crystal; space group; method; bulk elastic modulus [GPa]
Au4Ni3; I4/mmm; EAM (force field); 147
Fe₃ReO₈; C2, #5; DFT-r2SCAN; 90
melilite-type La₂Be₂GeO₇; -; DFT-r2SCAN; 152
Sr₆Al₂O; Fm3̄m, #225; DFT-PBEsol; 29
YInTeO₆; P312, #149; DFT-r2SCAN; 149
Pt₂Cu₃; R3̄m, #166; DFT-r2SCAN; 207
Ag₂In; C2/c, #15; DFT-r2SCAN; 85
Sr₅Bi₂Te₂Se₆; P3̄m1, #164; r2SCAN+rVV10; 38
BaMnF₆; R3̄m, #166; r2SCAN+U; 60
Ag₂AlTeSe₄; P1, #1; r2SCAN+rVV10; 23
2H-tungsten ditelluride; -; r2SCAN+D4; 38
Ti₂PTe₂; R3̄m, #166; r2SCAN+rVV10; 45